1. Li2Fe3O5 (Cmcm): r²SCAN+U volume of the unit cell (40 atoms) 372.8 Å³
2. AgCmSe2 (P-421m): r²SCAN+rVV10 volume of the unit cell 202.0 Å³, number of atoms in the cell 8, volume per atom 25.25 Å³
3. ordered Ti0.5Hf0.5O2 (Cmmm): SevenNet-0 (machine-learned potential) volume of the unit cell 140.6 Å³, number of atoms in the cell 12
4. rhodochrosite (MnCO3) (R-3c): PET-OMat-S (machine-learned potential) (remark: not the ground state) volume of the unit cell (hexagonal axes) 323.1 Å³, number of atoms in the cell 30
5. HgSbSe2I (C2/m): PBEsol volume of the unit cell 575.7 Å³, number of formula units Z 4
6. Ho9Tl7 (I-42m): PBE volume of the unit cell 901.4 Å³, number of atoms in the cell 32, volume per atom 28.17 Å³
7. Nb2CrSe4 (C2/m): BLYP (remark: doubtful) volume of the unit cell (14 atoms) 288.4 Å³
8. CsCdAs (P4/nmm): r²SCAN+rVV10 volume of the unit cell 185.0 Å³, number of formula units Z 2
9. TaTi3Si2Ge2 (Pmmm): PBE volume of the unit cell (Z = 1) 126.1 Å³
10. YHgGa2Al (F222): HSE06 volume of the unit cell 402.4 Å³, number of formula units Z 4, volume per atom 20.12 Å³
11. V3O4 (I4/mmm): r²SCAN volume of the unit cell (Z = 2) 136.5 Å³
12. HfZrTiSe6 (R3): LDA volume of the unit cell (hexagonal axes, Z = 3) 606.0 Å³
13. SbVTe4 (P-6m2): LDA volume of the unit cell (6 atoms) 157.6 Å³, volume per atom 26.27 Å³
14. TaNbFe (Imma): vdW-DF-cx volume of the unit cell 185.1 Å³, number of atoms in the cell 12
15. PtCd2In (P4/mmm): mBEEF volume of the unit cell 75.56 Å³, number of atoms in the cell 4
16. Rb2PdCr2Te4 (Fddd): r²SCAN+rVV10 volume of the unit cell (72 atoms) 2343 Å³
17. Ti4NiCd2 (I4/mmm): r²SCAN volume of the unit cell (14 atoms) 238.1 Å³, volume per atom 17.01 Å³
18. WSeBr4 (I4): r²SCAN+D4 volume of the unit cell (Z = 2) 388.9 Å³
19. AgMg2InSe4 (Cm): r²SCAN+rVV10 volume of the unit cell (Z = 2) 427.5 Å³, volume per atom 26.72 Å³
20. Ag(C4H6N2S)(NO3) (P-1): r²SCAN+rVV10 volume of the unit cell 375.1 Å³, number of formula units Z 2
21. WPt (Pmma): PBEsol volume of the unit cell (Z = 2) 60.26 Å³
22. Ga6AlAs6Sb (Cm): PBEsol volume of the unit cell (28 atoms) 666.3 Å³, volume per atom 23.80 Å³
23. Hf2Ti2Si3 (C2/m): MACE-MPA-0 (machine-learned potential) volume of the unit cell 231.3 Å³, number of atoms in the cell 14
24. In7P2As2Sb3 (R3m): MACE-MPA-0 (machine-learned potential) volume of the unit cell (hexagonal axes, Z = 3) 1319 Å³, volume per atom 31.41 Å³